Formula; Symmetry; Case; Theory; Remark; Result; experiment
Ge6IrPtS2; P-1; -; r2SCAN; -; ⟨ε_2^inter⟩ (800–2500 nm) 14; -
crystalline V3Ag/amorphous Al2O3 interface, with 7 interfacial O atoms per nm²; -; -; r2SCAN; "a learned potential made the glass; this method failed its lab check"; EWF 4.022 eV; -
Hf2Sb3Zr3; P63/mcm; -; r2SCAN; -; "Hf 5d PDOS at E_F (states/eV/Hf atom) 0.69; Zr 4d PDOS at E_F (states/eV/Zr atom) 1.11; Sb 5s PDOS at E_F (states/eV/Sb atom) 0.010; Sb 5p PDOS at E_F (states/eV/Sb atom) 0.091"; -
HfNbNiSi2; C2/m; -; r²SCAN+SOC; -; density of states within about 0.4 eV of the Fermi energy 0.477 states/eV per atom; -
Li7NbO6; R3; (0001) facet, outermost layer 3 Li, subsurface 3 O and Nb, from the bulk band edges; HSE06; -; E_vac − E_VBM 5.31 eV; -
Mn2S4Sr; Fdd2; -; r2SCAN; -; "DOS-weighted average phonon frequency ω_av 200 cm-1; Debye temp. (from avg. phonon frequency) 384 K; max. phononic bandgap width 14 cm-1; phonon zero-point energy E_ZP 37.2 meV per atom; specific heat at constant volume at 298 K 0.489 kJ/(kg K)"; -
BeK4O3; P-1; -; r²SCAN shifted to the HSE06 gap; -; "n (λ = 589 nm, E at 49° to b) 1.66; n(589 nm) at 39° from c 1.67; index of refraction at 589 nm along a principal axis tilted 22° from a 1.68"; -
Ge2Se3Sn; P21/m; -; r²SCAN+rVV10; -; theoretical minimum direct band gap with spin-orbit coupling 0.28 eV; -
Zn0.875Mg0.125S0.6875Te0.3125/AlAs heterojunction, pseudomorphic on Ge(110); -; -; HSE06 with spin–orbit coupling; this method failed a lab check: barrier for electrons; conduction band discontinuity ΔE_c (positive if higher in the second layer) 0.142 eV; -
HfN3NbTi; P3m1; -; r2SCAN; -; "unit cell dimension a 3.114 Å; c 7.604 Å; crystallographic density D_x 9.396 g/cm3; average distance from each atom to its closest neighbor 2.176 Å"; -
Ca2Cl2NiO10Te4; P-1; -; r²SCAN+U; -; "rms vibrational amplitude of calcium along a single axis at T = 0 K 0.050 Å; rms vibrational amplitude of nickel along a single axis at T = 0 K 0.044 Å; rms vibrational amplitude of tellurium along a single axis at T = 0 K 0.036 Å; rms vibrational amplitude of chlorine along a single axis at T = 0 K 0.067 Å; rms vibrational amplitude of oxygen along a single axis at T = 0 K 0.061 Å"; -
Zn5Zr3; Cmcm; -; r2SCAN; -; "occupation n_4d per Zr atom 3.6; centroid of the occupied Zr 4d PDOS (E_F = 0) -1.52 eV; occupation n_3d per Zn atom 9.9; centroid of the occupied Zn 3d PDOS (E_F = 0) -7.23 eV"; -
N3Sr2Ta; C2/c; Sm atom occupying a Sr lattice site (Sm_{Sr}), 8f (0.23, 0.12, 0.42), growth conditions giving the lowest defect formation energy; r²SCAN with HSE06 band edges; -; formation energy at the VBM for charge state +1 -2.09 eV; -
Ca4PrO(BO3)3 (PrCOB); Cm; -; HSE06; 4f levels left out; theoretical E_g (direct) 6.03 eV; -
BaV2(P2O7)2; C2/c; -; r²SCAN+U; -; electron effective mass m* 47.00 m_e; -
B2Rh3Y; P6/mmm; -; r2SCAN; -; "average volume of yttrium atoms by Bader partitioning 14.0 Å³; average volume of rhodium atoms by Bader partitioning 16.2 Å³; average volume of boron atoms by Bader partitioning 7.9 Å³"; -
Li4NiSi2O7; P1; -; r²SCAN+U; -; "m_h* at 7° from [10−1] 6.3 m_e; hole effective mass m_h* at 27° from [100] 22 m_e"; -
wurtzite beryllium monoxide; P63mc; Li–vacancy complex (Li_{Be}–V_{Be}); r2SCAN; Li_Be–v_Be can rearrange into a lower defect; "binding energy E_b (Li_{Be}′ + V_{Be}^• → (Li_{Be}-V_{Be})^×, positive if bound) 0.69 eV; binding energy E_b (Li_{Be}′ + V_{Be}^× → (Li_{Be}-V_{Be})′, positive if bound) 0.21 eV; binding energy E_b (Li_{Be}′ + V_{Be}′ → (Li_{Be}-V_{Be})′′, positive if bound) -0.40 eV; binding energy E_b (Li_{Be}′ + V_{Be}′′ → (Li_{Be}-V_{Be})′′′, positive if bound) -1.20 eV"; -
Cu2GeTe3(010)/InGaSb2(001) [zincblende (100)] interface; -; -; r²SCAN+rVV10 with HSE06 band edges; this method failed a lab check: a barrier's change between two metals on one substrate; "Φ_Bn 0.37 eV; Φ_Bp -0.25 eV"; -
AsBaO6ScSr; F-43m; -; HSE06; -; cell volume per atom 12.3 A^3/atom; -
RuSiZn2; -; (10-10)-cut slab, slab thickness of about 10 Å, indexed in the ordered cell, Ru atoms nearest the surface replaced with Rh; LDA; -; E_vac − E_F 4.17 eV; -
La2Se3 (dilanthanum triselenide); P-3m1; -; PBEsol; -; theoretical band gap 1.68 eV; La2Se3 (I-43d): band gap 2.3 eV
BaZr0.381Sn0.619O3; Pm-3m; random alloy; r2SCAN; -; cell volume per atom 14.4 A^3/atom; -
CsMnRhCl6; P312; -; r²SCAN+U+rVV10; -; "N_v at 300 K 7.6e+20 cm^-3; energy offset ΔE to the next same-spin valence band 0.00 eV; magnitude of the VBM offset between spin channels 0.17 eV"; -
GaSeY2; Cmcm; -; r2SCAN; -; "shortest Ga–Ga distance 2.67 Å; nearest-neighbour bond length d(Y–Se) 2.83 Å"; -
Ni4PdPt5; Pmmm; -; r2SCAN; -; cell volume per atom 13.6 A^3/atom; -
sulvanite-type copper tantalum selenide; -; -; r2SCAN; without LO-TO splitting; ω_max(Γ) 280 cm-1; -
FeRhSi; P4/nmm; -; r2SCAN; -; "nearest-neighbour bond length d(Rh–Si) 2.34 Å; nearest-neighbour bond length d(Fe–Si) 2.45 Å"; -
N8SiTi7; Fm-3m; dilute limit of Cu doping; r2SCAN; it replaces Si; "enthalpy of dissolution per solute atom at saturation -0.03 eV; solute-induced volume change 3.1 Å³ per solute atom"; -
Al5Ir6Ti; Immm; -; r2SCAN; -; "400–700 nm absorption cross section per volume of a sphere in water in the small-particle limit 11 μm²/μm³; 700–1350 nm absorption cross section per volume of a sphere in water in the small-particle limit 4.9 μm²/μm³"; -
La2LuNi2; Cmmm; -; HSE06; -; lowest zone-center optical phonon frequency (negative if imaginary) 74.93 cm-1; -
Sc7Zr; Pmm2; -; r2SCAN; -; "principal EFG component V_zz at the Zr site 4.42 ×10²¹ V/m²; EFG asymmetry parameter η at the Zr site 0.62; magnitude of C_Q(Zr) 18.8 MHz; highest ν_NQR(Zr) 5.29 MHz"; -